{"compound": "amorphous ITO (In:Sn = 75:25)", "method": "r2SCAN+rVV10", "remark": "a learned potential made the glass", "mean Born charge (In) [e]": 3.30, "mean Born charge (O) [e]": -2.13, "mean Born charge (Sn) [e]": 3.97}
{"compound": "K2NaMnF6", "space_group": "I4/mmm", "method": "r2SCAN+U", "remark": "has imaginary modes; without LO-TO splitting", "top optical phonon [cm-1]": 579}
{"compound": "AgGeAsO5", "space_group": "C2/c", "system": "neutral As-on-Ge antisite (As_Ge), 32-atom cell", "method": "HSE06", "calculated gap between filled and empty levels [eV]": 0.000}
{"compound": "Mg3HgS3Te", "space_group": "Pmm2", "method": "PBEsol+D3(BJ)", "calculated smallest direct gap [eV]": 0.843}
{"compound": "tin disulfide", "space_group": "R-3m", "system": "-2.4% uniaxial strain along [1-100]", "method": "rev-vdW-DF2", "energy relative to the unstrained cell [meV/atom]": 4.854, "uniaxial stress, positive in tension [GPa]": -2.700}
{"compound": "Bi2OSe2", "space_group": "P4/nmm", "system": "(100) surface, ending in Bi2OSe2 over Bi2OSe2, from the bulk band edges", "method": "HSE06", "surface electron affinity [eV]": 4.08}
{"compound": "Sb3AsSe6", "space_group": "P2_1/m", "method": "HSE06+D3", "calculated smallest direct gap [eV]": 0.552}
{"compound": "C22H18O6", "space_group": "C2", "method": "r2SCAN+rVV10", "elastic constant (C44) [GPa]": 1.8, "elastic constant (C55) [GPa]": 14.1, "elastic constant (C66) [GPa]": 6.1, "elastic constant (C15) [GPa]": -0.5, "elastic constant (C25) [GPa]": -0.7, "elastic constant (C35) [GPa]": 5.6}
{"compound": "hcp rhenium", "space_group": "P6_3/mmc", "method": "r2SCAN", "energy of formation [eV/atom]": 0.00}
{"compound": "TaPt2Se4STe", "space_group": "Cm", "method": "r2SCAN+D3(BJ)", "density [g/cm³]": 8.723, "mean distance to the nearest neighbour [Å]": 2.499, "lattice constant a [Å]": 13.57, "lattice constant b [Å]": 3.612, "lattice constant c [Å]": 8.419, "β of the conventional cell [°]": 105.1}
{"compound": "C12H10N2O4S", "space_group": "P-1", "method": "r2SCAN+rVV10", "electron mass (at 4° from a) [m_e]": 16, "electron mass (at 4° from the normal to the ac plane) [m_e]": 24}
{"compound": "C2H3ON5", "space_group": "P2_1/m", "method": "r2SCAN+rVV10", "volume [Å³/atom]": 9.3}